Computed values

Calculations on a neutral O vacancy in SrHfO3 (Pnma) (site 4c at 0.48 0.25 0.57, O-rich) with r2SCAN meta-GGA yield a formation energy of 7.2 eV.

With r2SCAN meta-GGA, we obtain for Zr5Ru6Ga (Immm) a mean Bader charge (Zr) of 1.58 e, a mean Bader charge (Ru) of -1.34 e and a mean Bader charge (Ga) of 0.17 e.

With r2SCAN+rVV10 with HSE06 band edges, we obtain for a Te_i center in SnGeTe2 (No. 160) (remark: further charges may be stable) a transition level above valence band (0/-1) of 0.01 eV, a transition level below conduction band (0/-1) of 0.27 eV, a transition level above valence band (-1/-2) of 0.03 eV and a transition level below conduction band (-1/-2) of 0.25 eV.

Calculations on MoWVTi (No. 216) with r2SCAN meta-GGA yield a wavelength (dip in reflectance) of 410 nm and a reflectance (dip in reflectance) of 52 %.

With r2SCAN+rVV10 with HSE06 band edges, we obtain for a Br_Se center in GeAsSe (No. 12) (in the growth that favours it most) (remark: further charges may be stable) a formation energy with Fermi level at valence band top (charge +1) of 0.70 eV, a formation energy with Fermi level at valence band top (charge 0) of 1.38 eV and a formation energy with Fermi level at valence band top (charge -1) of 2.05 eV.

Calculations on N on Se's site in As2Se2S (C2/m) (site 4i at 0.27 0 0.33) with r2SCAN+rVV10 with HSE06 band edges (remark: further charges may be stable) yield a transition level above valence band (+1/-1) of 0.10 eV and a transition level below conduction band (+1/-1) of 1.01 eV.

Calculations on Sm on Ca's site in Ca4TiN4 (P-1) (site 2i at 0.27 0.52 0.93) with r2SCAN with HSE06 band edges yield a zero phonon line (hole capture at charge 0) of 2.33 eV, a relaxation energy (hole capture at charge 0) of 0.57 eV, a mean phonon energy (hole capture at charge 0) of 48 meV, a lower bound on the Huang Rhys factor (hole capture at charge 0) of 11.8, a classical barrier to nonradiative capture (hole capture at charge 0) of 1.35 eV and an emission peak if radiative (hole capture at charge 0) of 1.76 eV.

With r2SCAN+rVV10, we obtain for Sn3BaI8 (No. 166) an exfoliation energy of 10.5 meV/Å², an exfoliation energy of 65 meV/atom and an exfoliation energy from a better stacking of 10.7 meV/Å².

Calculations on PbTcCl6 (C2/m) with r2SCAN+rVV10 yield an electron density of states mass of 7.2 m_e, an effective density of conduction states at 300 K of 4.8e+20 per cm³, a distance to the next conduction band of its spin of 0.00 eV, a hole mass of 1.8 m_e, a hole density of states mass of 4.2 m_e and an effective density of valence states at 300 K of 2.2e+20 per cm³.

With OFR2, we obtain for a S_Te^× center (site 1 of 2) in Zn8S5SeTe2 (No. 156) (64-atom cell, from the pure elements) (remark: doubtful: it includes the strain energy of another functional's geometry) a formation energy of -0.9 eV.

Calculations on Pd3Nb (No. 194) with r2SCAN meta-GGA yield a permittivity at 633 nm (ε1) of 7.4 and a permittivity at 633 nm (ε2) of 46.

With r2SCAN meta-GGA, we obtain for MgB7 (No. 74) a band edge's slope at 300 K (conduction edge at a fixed lattice) of -0.14 meV/K, a band edge's zero point shift (conduction edge at a fixed lattice) of -104 meV and a band edge's shift at 300 K (conduction edge at a fixed lattice) of -129 meV.

Calculations on the (10-14) Be4SiC3 surface (No. 166) with r2SCAN meta-GGA yield a surface energy of 1.4 J/m².

Calculations on Bi2Sb2Te3Se3 (No. 160) with r2SCAN+rVV10 and r2SCAN yield a largest longitudinal e of 0.44 C/m², a largest longitudinal d of 14.5 pC/N, a largest shear d of 24.8 pC/N, a size of hydrostatic d of 11.0 pC/N, a largest longitudinal g of 78.8 mV m/N and a largest thickness coupling k2 of 2.9 %.

Calculations on Pb3SeTe2 (No. 71) (-1% biaxial strain in the (001) plane) with r2SCAN meta-GGA yield a volume of 33 Å³ per atom.

With r2SCAN meta-GGA, we obtain for WRh3Ga2 (P4/mmm) a plasma frequency of 4.88 eV, a rms Fermi velocity of 5.25 ×10⁵ m/s, a resistivity times mean free path of 12.9 ×10⁻¹⁶ Ω m², a lowest plasma frequency of 4.62 eV, a highest plasma frequency of 5.01 eV and a resistivity times mean free path along best axis of 12.6 ×10⁻¹⁶ Ω m².

Calculations on RbIO3 (No. 160) with r2SCAN meta-GGA yield a static dielectric constant of 7.

Calculations on the (1 0 0) MnAsS4 surface (No. 12) (terminated by 2 S over MnAs) with r2SCAN+rVV10 yield a moment within spheres of topmost atoms (Mn) of 2.69 μB.

With a dielectric-dependent hybrid + SOC, we obtain for the interface of Sr0.5Pb0.5Hf0.5Ti0.5O3 with CaHf0.5Ti0.5O3 grown on SrTiO3(001) a hole barrier from the first layer into the second of 1.210 eV, a calculated first layer's gap of 3.354 eV and a calculated second layer's gap of 4.915 eV.

Calculations on TlCsCO3 (No. 12) with r2SCAN meta-GGA yield an electrons per atom (filled shells, Cs 5p) of 5.9, a band centre from the valence band top (filled shells, Cs 5p) of -6.97 eV, an electrons per atom (filled shells, Tl 6s) of 1.8, a band centre from the valence band top (filled shells, Tl 6s) of -3.11 eV, an electrons per atom (filled shells, Tl 6p) of 0.7 and a band centre from the valence band top (filled shells, Tl 6p) of -2.62 eV.

With r2SCAN meta-GGA, we obtain for the (1 0 0) In5CoY surface (No. 123) (terminated by 3 In over YCoIn2) a work function of 4.4 eV.

Calculations on Cu2EuSb2 (No. 129) with r2SCAN meta-GGA yield a band centre from the Fermi level (filled shells, Sb 5s) of -9.78 eV, an electrons per atom (filled shells, Sb 5p) of 3.8 and a band centre from the Fermi level (filled shells, Sb 5p) of -3.47 eV.

With DFT-LDA, we obtain for SnCsH (No. 40) (+1.5% shear strain between [010] and [100]) a calculated band gap of 0.6 eV.

With r2SCAN meta-GGA, we obtain for LuAsP4 (No. 11) an electron density of states mass of 0.63 m_e, an effective density of conduction states at 300 K of 1.3e+19 per cm³, a distance to the next conduction band of 0.83 eV, a hole mass of 0.82 m_e, a hole density of states mass of 0.78 m_e and an effective density of valence states at 300 K of 1.7e+19 per cm³.

With HSE06 hybrid DFT, we obtain for Sc4Si5Ge3 (No. 8) a density of states within about 0.4 eV of the Fermi level of 0.326 states/eV per atom.

With r2SCAN meta-GGA, we obtain for Zn2SrGeSi (No. 107) a states at the Fermi level per eV per atom of its element (Sr 4d) of 0.13, a states at the Fermi level per eV per atom of its element (Zn 3d) of 0.007, a states at the Fermi level per eV per atom of its element (Ge 4s) of 0.016, a states at the Fermi level per eV per atom of its element (Ge 4p) of 0.17 and a states at the Fermi level per eV per atom of its element (Si 3p) of 0.17.

Calculations on KRbH2Cl4 (No. 97) with r2SCAN meta-GGA yield a distance to the next valence band of 0.00 eV.

With r2SCAN meta-GGA, we obtain for Y3EuS6 (No. 11) an electrons per atom (filled shells, Eu 5d) of 1.7, an electrons per atom (filled shells, Eu 4f) of 6.6, a band centre from the Fermi level (filled shells, Eu 4f) of -0.80 eV, an electrons per atom (filled shells, Y 4d) of 1.7, an electrons per atom (filled shells, S 3p) of 4.7 and a band centre from the Fermi level (filled shells, S 3p) of -1.83 eV.

With r2SCAN+rVV10 with HSE06 band edges, we obtain for As vacancy in K3AlAs2 (P-1) (site 2i at 0.13 0.91 0.54, in the growth that favours it most) (remark: further charges may be stable) a formation energy with Fermi level at valence band top (charge +3) of -0.54 eV, a formation energy with Fermi level at valence band top (charge +2) of -0.41 eV, a formation energy with Fermi level at valence band top (charge +1) of 0.16 eV and a formation energy with Fermi level at valence band top (charge 0) of 1.28 eV.

With r2SCAN meta-GGA, we obtain for the Mössbauer hyperfine parameters of 193Ir in Ir2MgSc3 (No. 123) an isomer shift against Ir metal (Ir) of 1.46 mm/s.

With r2SCAN+rVV10, from the optical spectrum, we obtain for Bi2Y3Te (No. 71) a plasma energy of the free electrons of 3.81 eV.

With r2SCAN meta-GGA, we obtain for AuPt3Sr2Si4 (No. 115) an interband ε2 (0.5 eV) of 69, an interband ε2 (0.75 eV) of 51, an interband ε2 (1 eV) of 39, an interband ε2 (1.25 eV) of 25, an interband ε2 (1.5 eV) of 19 and an interband ε2 (2 eV) of 11.